anti-bixbyite calcium nitride by r²SCAN -> magnetic moment 0.00 μ_B/atom